crystal	space group	theory	heat capacity Cv at 50 K [J/(mol K)]	heat capacity Cv at 100 K [J/(mol K)]	heat capacity Cv at 200 K [J/(mol K)]	heat capacity Cv at 298 K [J/(mol K)]	heat capacity Cv at 600 K [J/(mol K)]	heat capacity Cv at 1000 K [J/(mol K)]
molybdenum arsenide Mo5As4	I4/m	r²SCAN	39.6	121.5	188.1	207.0	219.6	223.2